Calculated properties

Co2B (dicobalt boride) in I4/mcm, #140 by vdW-DF -> magnetic moment 1.90 μB per formula unit
ZnGaON in Pmc21 by DFT-r2SCAN -> magnetic moment 0.00 μB per formula unit
Ta2Mo3Te10 in C2/m, #12 by r2SCAN+D4 -> magnetic moment 0.00 μB per formula unit
Cd2TeSe in P-4m2, #115 by r2SCAN+rVV10 -> magnetic moment 0.00 μB per formula unit
Ir8Pt8BeSi7 in F-43m, #216 by DFT-r2SCAN -> magnetic moment 0.00 μB per formula unit
Ba3Cu2O4Cl2 in Pmma, #51 by r2SCAN+U -> magnetic moment 0.00 μB per formula unit
Cs2AgTaTe4 in Fddd by DFT-PBE -> magnetic moment 0.00 μB per formula unit
schreibersite (Fe2NiP) by DFT-r2SCAN -> magnetic moment 4.91 μB per formula unit
2H-SnS2 in P-3m1 by rev-vdW-DF2 -> magnetic moment 0.00 μB per formula unit
Nb6VAl in Cmmm, #65 by DFT-r2SCAN -> magnetic moment 1.32 μB per formula unit
BaSiP2 in I-42d, #122 by r2SCAN+rVV10 -> magnetic moment 0.00 μB per formula unit
NdTaO4 (neodymium tantalate) in C2/c, #15 by DFT-r2SCAN (remark: 4f moments left out) -> magnetic moment 0.00 μB per formula unit
Tl2Mn3Br8 in R-3m, #166 by r2SCAN+U+rVV10 -> magnetic moment 0.00 μB per formula unit
NbGe3 in P2 by DFT-r2SCAN -> magnetic moment 0.00 μB per formula unit
TaFeB4 in Cmmm, #65 by DFT-r2SCAN -> magnetic moment 0.76 μB per formula unit
Ca2CoGa4Ge2 in I4/mmm, #139 by DFT-r2SCAN -> magnetic moment 0.00 μB per formula unit